Simulation summary

Within r2SCAN+rVV10, C14H26N4O10 (P-1, #2) is found to have a unit-cell volume of 439.6 Å³ and a number of atoms in the cell of 54.

Within DFT (r2SCAN), NaGaBr3 (R-3) is found to have a unit-cell volume (hexagonal axes, 30 atoms) of 929.1 Å³.

Within MACE-MPA-0 (machine-learned potential), BaSnHf2O6 (Amm2, #38) is found to have a unit-cell volume (20 atoms) of 295.9 Å³.

Within DFT (r2SCAN), Ce3Ga3Ge2O10S3 (P-62c) is found to have a unit-cell volume (42 atoms) of 657.3 Å³.

Within CHGNet 0.3.0 (machine-learned potential), Al (Cmcm, #63) is found to have a unit-cell volume (4 atoms) of 71.06 Å³.

Zr2Ti3Ir (R-3m, #166) was studied in DFT (r2SCAN), where its unit-cell volume (hexagonal axes, 18 atoms) equals 329.7 Å³.

Within DFT (r2SCAN), BaSrHfNbO6 (F-43m) is found to have a unit-cell volume (40 atoms) of 552.3 Å³.

SrPbF6 (R-3, #148) was studied in DFT-PBEsol (remark: doubtful), where its unit-cell volume (hexagonal axes, 24 atoms) equals 514.9 Å³.

Within r2SCAN+rVV10, Tl2I4O3 (Cm, #8) is found to have a unit-cell volume (Z = 2) of 520.6 Å³ and a volume per atom of 28.92 Å³.

Nb2MnIn (P4/mmm) was studied in MACE-MPA-0 (machine-learned potential), where its unit-cell volume equals 69.86 Å³ and its number of formula units Z equals 1.

Within DFT-PBEsol, MgCd (R-3m, #166) is found to have a unit-cell volume (hexagonal axes) of 127.6 Å³ and a number of atoms in the cell of 6.

Zr2S2SeTe (P3m1, #156) was studied in r2SCAN+rVV10, where its unit-cell volume equals 152.7 Å³ and its number of formula units Z equals 1.

SrAuSi (P-6m2, #187) was studied in DFT (r2SCAN), where its unit-cell volume equals 73.65 Å³ and its number of formula units Z equals 1.

Within DFT (r2SCAN), Ca3Ge3Si (C2/m) is found to have a unit-cell volume (Z = 4) of 644.3 Å³.

Within DFT-PBEsol, Ta (Pm-3n) is found to have a unit-cell volume (8 atoms) of 145.0 Å³ and a volume per atom of 18.12 Å³.

Within DFT (LDA), CuHg2AlSe4 (I-4) is found to have a unit-cell volume (16 atoms) of 387.0 Å³.

Cu2InAlO4 (P2/c, #13) was studied in DFT (r2SCAN), where its unit-cell volume (16 atoms) equals 187.2 Å³.

CdZn3Te4 (P-43m, #215) was studied in DFT (LDA), where its unit-cell volume equals 226.6 Å³ and its number of atoms in the cell equals 8.

Within r2SCAN+rVV10, In3TaS4 (I-43m, #217) is found to have a unit-cell volume of 431.0 Å³ and a number of atoms in the cell of 16.

Within PET-MAD-S 1.6 (machine-learned potential), cubic InN is found to have a unit-cell volume (8 atoms) of 124.7 Å³.

Au2RhIn (P4/mmm, #123) was studied in DFT (r2SCAN), where its unit-cell volume equals 206.3 Å³ and its number of formula units Z equals 3.

Ti3PbC2 (P63/mmc, #194) was studied in DFT (r2SCAN), where its unit-cell volume (Z = 2) equals 164.3 Å³.

Mn3SbN (P-4m2, #115) was studied in DFT (r2SCAN), where its unit-cell volume equals 74.50 Å³ and its number of atoms in the cell equals 5.

Mg2GeS4 (Fd-3m, #227) was studied in SevenNet-0 (machine-learned potential), where its unit-cell volume (Z = 8) equals 1121 Å³.

Within SG4, InAl2GaSb3As (Pm, #6) is found to have a unit-cell volume of 228.2 Å³ and a number of formula units Z of 1.

Sn4SSe3 (Pm, #6) was studied in rev-vdW-DF2, where its unit-cell volume equals 213.7 Å³ and its number of formula units Z equals 1.

NaAlSiS4 (I-4, #82) was studied in DFT (r2SCAN), where its unit-cell volume (Z = 2) equals 316.5 Å³ and its volume per atom equals 22.61 Å³.

Within DFT (r2SCAN), Ba3GeO (Pm-3m, #221) is found to have a unit-cell volume of 155.2 Å³ and a number of atoms in the cell of 5.

Pd3FeAg2 (P4/mmm, #123) was studied in DFT (LDA) (remark: doubtful: it relaxed to a cell whose proportions differ from the given one's by over 8%), where its unit-cell volume (Z = 1) equals 85.91 Å³ and its volume per atom equals 14.32 Å³.

Rb12Au6O (R-3) was studied in r2SCAN+rVV10, where its unit-cell volume (hexagonal axes) equals 2462 Å³ and its number of atoms in the cell equals 57.

SrCaGe2Se4 (P2/m, #10) was studied in r2SCAN+rVV10, where its unit-cell volume equals 202.7 Å³ and its number of atoms in the cell equals 8.

CaTaGe (P4/nmm, #129) was studied in DFT-PBEsol, where its unit-cell volume (Z = 2) equals 128.3 Å³ and its volume per atom equals 21.39 Å³.